Calculated properties

KGaOS in Pmc21, #26
functional: r2SCAN
density of states effective mass for electrons: 0.34 m_e
N_c at 300 K: 5.1e+18 cm⁻³
energy separation between the two lowest conduction bands: 1.87 eV
hole effective mass m_p*: 1.5 m_e
m_h* (DOS): 1.6 m_e
N_V (300 K): 4.9e+19 cm⁻³

LuGaO3 in R-3c, #167
functional: r2SCAN
hole conductivity effective mass (directional harmonic mean): 1.430 m_e

NaClO4·H2O in C2/c, #15
functional: r2SCAN
F_vib including zero-point energy at 50 K: 133 meV/atom
F_vib including zero-point energy at 100 K: 130 meV/atom
F_vib including zero-point energy at 200 K: 119 meV/atom
F_vib including zero-point energy at 298 K: 101 meV/atom
F_vib including zero-point energy at 600 K: 16 meV/atom
F_vib including zero-point energy at 1000 K: -143 meV/atom

Ti6NbMo2 in P-3m1, #164
functional: r2SCAN
hyperbolic window width: 0.00 eV
mean interband ε″ (800–2500 nm): 55

ScZn4Al in F-43m, #216
functional: PBEsol
average volume per atom: 15.6 A^3/atom

CaZr2TeO8 in Cmmm
functional: r2SCAN
bulk modulus: 182 GPa

Y6AsSe5 in C2/m, #12
functional: r2SCAN
density of electronic states at ε_F: 0.42 per eV per atom

CaFe2O4 in Pnma
functional: r2SCAN+U
phonon cut-off frequency ν_max: 651 cm^-1
average phonon frequency: 343 cm^-1
Θ_D from the first moment of the phonon DOS: 658 K
width of the widest forbidden frequency range between phonon bands: 0 cm^-1
zero-point energy: 63.8 meV/atom
constant-volume specific heat (Cv, 298 K): 0.637 J/g·K